With SevenNet-0 (machine-learned potential), we obtain for Co2P in Pnma a unit cell volume of 127.8 Å³ and a number of formula units Z of 4. Calculations on UAsS in No. 129 with r2SCAN yield a volume of the unit cell of 128.7 Å³ and a number of atoms in the cell of 6. Calculations on B2InP2As in No. 25 with r2SCAN yield a volume of the unit cell (12 atoms) of 195.6 Å³ and a volume per atom of 16.30 Å³. Calculations on YScTa2Ir4Sb3P in Pm with HSE06 yield a unit cell volume (Z = 1) of 240.2 Å³ and a volume per atom of 20.01 Å³. With r2SCAN, we obtain for K2Ca2PAs in P4mm a volume of the unit cell of 194.4 Å³, a number of atoms in the cell of 6 and a volume per atom of 32.40 Å³. With MACE-MPA-0 (machine-learned potential), we obtain for V4ZnPbC2 in No. 187 a volume of the conventional unit cell (Z = 1) of 105.7 Å³ and a volume per atom of 13.21 Å³. With MACE-MPA-0 (machine-learned potential), we obtain for TiNbMo4 in No. 216 a volume of the conventional unit cell (24 atoms) of 403.6 Å³. With r2SCAN, we obtain for lutetium bismuthide in No. 187 a unit cell volume (2 atoms) of 61.76 Å³. Calculations on Ca3Cu4Ge4 in No. 71 with r2SCAN yield a volume of the conventional unit cell (Z = 2) of 396.7 Å³ and a volume per atom of 18.03 Å³. Calculations on LiRhO2 in No. 166 with PBEsol yield a cell volume (hexagonal axes) of 139.4 Å³ and a number of atoms in the cell of 12. With LDA, we obtain for Ba3As2 in P-3m1 a volume of the unit cell of 175.9 Å³ and a number of atoms in the cell of 5. With PET-OMat-S+D3(BJ) (machine-learned potential), we obtain for Sc2InAlN4 in P4/mmm a conventional cell volume of 88.16 Å³ and a number of formula units Z of 1. Calculations on Zn3FeS4 in I-42m with PBEsol yield a unit-cell volume (16 atoms) of 304.0 Å³ and a volume per atom of 19.00 Å³. Calculations on BaLaS2Cl in No. 62 with r2SCAN+rVV10 yield a volume of the unit cell (Z = 4) of 553.6 Å³ and a volume per atom of 27.68 Å³. Calculations on zinc-blende ZnS in No. 216 with PBEsol yield a volume of the unit cell of 153.9 Å³ and a number of formula units Z of 4. Calculations on Sn3PbSe2Te2 in No. 42 with SCAN+rVV10 yield a volume of the conventional unit cell of 981.6 Å³ and a number of atoms in the cell of 32.